{"formula": "Al₁₆Mg₅O₃", "sg": "I4/mmm", "xc": "DFT-r2SCAN", "volume of the unit cell (Z = 2) [Å³]": 720.0, "volume per atom [Å³]": 15.00}
{"formula": "rock-salt niobium monocarbide", "sg": "Fm-3m", "xc": "DFT-PBEsol", "volume of the unit cell (Z = 4) [Å³]": 87.96}
{"formula": "Nb4Au", "sg": "Fmmm", "xc": "DFT-PBEsol", "conventional cell volume (20 atoms) [Å³]": 346.2}
{"formula": "AgRhSe2", "sg": "R-3m", "xc": "DFT-r2SCAN", "volume of the conventional unit cell (hexagonal axes, 12 atoms) [Å³]": 233.3}